Calculated properties

r2SCAN gives Cd4Hg2S5Se [P3m1] a volume of 26.3 Å³/atom.